Simulation summary

1. RuTeSe in P2/m: PET-MAD-S 1.6 (machine-learned potential) atomic volume 21.0 Å^3/atom
2. tetragonal Br4I2NpRb2 in No. 139: r²SCAN+U Np-projected spin moment magnitude from a calculation with spin-orbit coupling 2.86 μ_B
3. rhombohedral Cd2SSe3Zn2 in No. 160: PBEsol atomic volume 24.3 Å^3/atom
4. monoclinic AuLaTe2 in No. 6: r²SCAN+rVV10 enthalpy of formation -1.10 eV/atom
5. Ge3Sn11 in R3m: AM05 near-Fermi-level density of states (DOS, window half-width ≈ 0.4 eV) 0.115 states/eV per atom
6. monoclinic EuGeLi2O2S2 in No. 5: r²SCAN shortest Ge–O distance 1.77 Å, shortest Li–O distance 1.94 Å, shortest Ge–S distance 2.21 Å, shortest Eu–O distance 2.46 Å
7. antifluorite magnesium stannide: PBEsol elastic constant C33 77.7 GPa, elastic constant C44 33.4 GPa, elastic constant C66 33.4 GPa [lab value: C44 36.6 GPa (300 K)]
8. Rb2MnF5 in P4/mmm: r²SCAN+U EFG V_zz (Rb) 5.30 ×10²¹ V/m², (V_xx − V_yy)/V_zz at the Rb site 0.09, absolute value of eQV_zz/h at the rubidium nucleus 17.1 MHz, highest-frequency Rb NQR line 8.56 MHz, EFG V_zz (Mn) -6.64 ×10²¹ V/m², (V_xx − V_yy)/V_zz at the Mn site 0.00
9. tetragonal Ge4Si (101) in No. 141, hydrogen-terminated film, 11.8 Å thick: HSE06 slab thickness between the outermost non-H nuclei 11.19 Å, closest contact distance among atoms other than hydrogen 2.393 Å
10. triclinic AgBr12Ta2 in No. 2: r²SCAN+D3(BJ) atomic volume 29.8 Å^3/atom
11. triclinic B2S5Sr2 in No. 1, P_S (site 5 of 5), substituted fraction x = 1/20: r²SCAN total spin moment m_s of the cell 1 μ_B, largest local spin magnetic moment μ_spin 0.256 μ_B
12. cubic La4O in No. 221: r²SCAN+D3(BJ) enthalpy of formation -1.24 eV/atom
13. trigonal CuGaSe2 (copper gallium diselenide) in No. 156: HSEsol lowest zone-centre optic mode frequency (negative when imaginary) 46.09 cm^-1
14. orthorhombic AlCo3Ti2 in No. 65: r²SCAN shortest Ti–Co distance 2.51 Å, shortest Co–Al distance 2.55 Å
15. orthorhombic BiInO4 in No. 65, (001) biaxial strain, ε = -1.5%: HISS theoretical band-gap energy 2.10 eV
16. monoclinic hafnia in No. 14, W_Hf–V_O complex: r²SCAN (remark: some electrons of W_Hf–v_O(-3) may be the host's own) E(2-/3-) - E_VBM 4.15 eV
17. rhombohedral Fe8Ga in No. 148: r²SCAN theoretical density 8.00 g/cc, energy above the convex hull of competing phases -3 meV per atom, crystal binding energy relative to isolated atoms 4.52 eV/atom, DOS(E_F) 0.50 per eV per atom
18. hexagonal Ca3GeIn3Pd2 in No. 189: r²SCAN mean Bader effective charge Q_B of Ca 1.37 e, mean Bader effective charge Q_B of Pd -1.31 e, mean Bader effective charge Q_B of In -0.14 e, mean Bader effective charge Q_B of Ge -1.07 e
19. cubic AlRu7 in No. 225: rMS-RPBEl (remark: doubtful) near-Fermi-level density of states (DOS, window half-width ≈ 0.2 eV) 1.134 states/eV per atom
20. trigonal HNiSiTh in No. 156: r²SCAN enthalpy of formation -0.77 eV/atom
21. rhombohedral HfS2Sn in No. 166: r²SCAN (remark: without LO-TO splitting) top zone-centre optical mode 350 cm^-1
22. TlTbP2Se6 in P21, at 600 K: r²SCAN+rVV10 cutoff frequency for 50% of the phonon heat transport in 100 nm grains 22 cm^-1, cutoff frequency for 90% of the phonon heat transport in 100 nm grains 61 cm^-1
23. GaSb in F-43m, Ni migration by the interstitial mechanism, zinc-blende, charge 0: r²SCAN E_m (3D) 0.46 eV
24. monoclinic PbMoO4 (lead molybdate) in No. 14, temperature: 300: Boltzmann equation in r²SCAN+U directionally averaged κ_L at 300 K (BTE, r2SCAN+U) 0.71 W m-1 K-1, r2SCAN+U BTE phonon thermal conductivity κ_ph in the direction of poorest heat conduction at 300 K 0.54 W m-1 K-1, ratio of κ_ph along the most conductive direction to that along the least conductive (300 K, Boltzmann equation, r²SCAN+U) 1.59, mean fractional phonon linewidth ⟨Γ/ω⟩ at T = 300 K from r²SCAN+U 6.6 %, proportion of κ_lat carried by intermode tunnelling at 300 K calculated with r2SCAN+U 65 % [lab value: PbMoO4 (scheelite, I41/a): thermal conductivity 1.5 W/(m K) (single crystal, 298 K)]